Cu2Ag4Au2Al (space group Cm) / PET-OMat-S (machine-learned potential) / unit cell volume (Z = 2) 291.7 Å³